DFT results

* ordered Sn0.125Ge0.25Si0.625 (No. 111), ε = +2% along [001], all other strain components zero: PBEsol energy relative to the unstrained cell 3.459 meV/atom, uniaxial stress, positive in tension 2.546 GPa
* ZrTaNb (No. 74): r2SCAN absorption of a small sphere in water (400 to 700 nm) 9.5 μm²/μm³, absorption of a small sphere in water (700 to 1350 nm) 4.5 μm²/μm³
* PdAuZn4 (C2/m): r2SCAN mean Bader charge (Pd) -0.58 e, mean Bader charge (Au) -0.81 e, mean Bader charge (Zn) 0.35 e
* Co5PdTe12 (No. 12): r2SCAN+rVV10 plasma frequency 3.42 eV, rms Fermi velocity 5.02 ×10⁵ m/s, resistivity times mean free path 22.1 ×10⁻¹⁶ Ω m², lowest plasma frequency 1.67 eV, highest plasma frequency 4.02 eV, resistivity times mean free path along best axis 16.0 ×10⁻¹⁶ Ω m²
* Y2(CN2)3 (R-3c): r2SCAN calculated band gap 4.4 eV
* Ca2In6Ga (Cmmm): r2SCAN electrons per atom (filled shells, Ga 4p) 1.4, band centre from the Fermi level (filled shells, Ga 4p) -3.50 eV
* Ba3(VO)2(PO4)4 (P-1), O vacancy, site 2i at 0.47 0.02 0.19: r2SCAN with HSE06 band edges (remark: further charges may be stable) emission width at 300 K (hole capture at charge +1) 0.68 eV
* Y3Au2Zn2Si4 (No. 71): r2SCAN electrons per atom (filled shells, Y 4d) 2.2, band centre from the Fermi level (filled shells, Y 4d) -2.86 eV, electrons per atom (filled shells, Au 5d) 9.5, band centre from the Fermi level (filled shells, Au 5d) -5.98 eV, electrons per atom (filled shells, Zn 3d) 9.9, band centre from the Fermi level (filled shells, Zn 3d) -8.20 eV
* Hf2O (No. 58), (010) slab, slab thickness = 8.5 Å: vdW-DF-cx work function 3.5 eV
* RuSbTe (P21): r2SCAN volume 22 Å³/atom
* ordered MgHf0.5Ti0.5N2 (No. 10): r2SCAN electron effective mass 0.49 m_e
* BaFe2Al3 (Cmcm): r2SCAN magnetic moment 0.0 μB/atom
* Cu3Sn (No. 139), (001) slab, CuSn termination above 2 Cu: r2SCAN work function 4.6 eV
* Al-O-N glass (42.9 at.% O and 14.3 at.% N, balance Al), interstitial H, site-averaged: HSE06 (remark: this method missed its lab check in oxides; a learned potential made the glass; only 3 of 6 sites gave a value) vertical level above valence band (charge 0 to -1) 4.30 eV, vertical level below conduction band (charge 0 to -1) 0.25 eV
* EuCu2Ga2 (No. 129): HSE06 calculated band gap 0.0 eV
* Cr3Ni (No. 223): PBEsol density of states within about 0.4 eV of the Fermi level 1.378 states/eV per atom
* La5Mg3 (No. 123): r2SCAN bulk modulus 30 GPa
* Al2O3, Sn migration by the vacancy mechanism, corundum, on Al's site, paired with a vacancy of Al, charge -2: RPA+ on r2SCAN's orbitals (remark: 1 of the search's elastic bands or relaxations gave no result, which could hide a lower path; this method missed its lab check) migration barrier (within the (0 0 1) plane) 2.49 eV
* Zr2SiAs3 (Pmn21), (011) surface: the study of adsorption in HSE06 (starting from r2SCAN's structures) (remark: on one of two sides that nearly tie) adsorption energy of H by HSE06 -0.67 eV
* zinc diselenite (ZnSe2O5) (No. 60), (110) slab, O termination above Zn: r2SCAN outer atoms move out from slab middle (O) 0.19 Å
* MgCoGe (No. 129): r2SCAN volume 15 Å³/atom
* BaY2Si2O7F2 (P-1), at 300 K: r2SCAN frequency below which heat is carried (50%) 53 cm-1, frequency below which heat is carried (90%) 182 cm-1
* MnH2P4O12 (No. 14): HSE06 calculated least direct gap 5.85 eV
* ordered ScHf0.25Zr0.75N2 (No. 166): r2SCAN states at Fermi level with spin-orbit coupling 0.24 per eV per atom, cohesive energy with spin-orbit coupling 6.92 eV/atom